With DFT-PBEsol, we obtain for cubic W2Cu (space group Fm-3m) a volume of the conventional unit cell of 191.0 Å³ and a number of formula units Z of 4.

With PET-OMat-S (machine-learned potential), we obtain for orthorhombic Ta3VCo2 (space group Fmm2) a unit cell volume of 357.7 Å³, a number of atoms in the cell of 24 and a volume per atom of 14.90 Å³.

Calculations on C10H6F2AuI4N2 (space group P-1) with HSE06+D3(BJ) yield a volume of the conventional unit cell (25 atoms) of 416.8 Å³ and a volume per atom of 16.67 Å³.

With MS0, we obtain for orthorhombic Al8P7As (space group Fmm2) a volume of the unit cell of 1337 Å³ and a number of formula units Z of 4.

With DFT-r2SCAN, we obtain for CeNi2 (space group Fd-3m) a volume of the unit cell of 361.4 Å³, a number of formula units Z of 8 and a volume per atom of 15.06 Å³.

With DFT-PBEsol, we obtain for orthorhombic BeCdSn2Sb2As2 (space group Fmm2) a conventional cell volume (32 atoms) of 882.6 Å³.

With MS2, we obtain for tetragonal In3As2Sb (space group I-4m2) a conventional cell volume of 362.7 Å³ and a number of formula units Z of 2.

With DFT-PBE, we obtain for rhombohedral Al3GaO6 (space group R3) a unit cell volume (hexagonal axes, 30 atoms) of 273.1 Å³ and a volume per atom of 9.102 Å³.